formula; symmetry; case; method; result
SrNiAl₄; Pmma; -; r²SCAN; "real part of the dielectric constant at a wavelength of 633 nm 1.9; imaginary relative permittivity (2nk) at 633 nm 29"
In3Al2As2Sb3; R3m; -3% biaxial strain in the (0001) plane, other dimensions held; r²SCAN; "E_strained − E_unstrained 22.41 meV per atom; average in-plane normal stress (+ tensile, − compressive) -4.218 GPa"
BaSrAu₂Si₂; P6̄m2; superlattice with a 2 + 2 repeat; GGA-PBEsol; ΔEf -0.64 eV per atom
ZrTiC; P6̄2m; -; GGA-PBEsol; "phonon-induced electrical resistivity parallel to the basal plane at 300 K 97.09 μΩ cm; phonon resistivity ρph parallel to c at T = 300 K 38.90 μΩ cm; λep 0.465; electronic mean free path at T = 300 K 3.031 nm"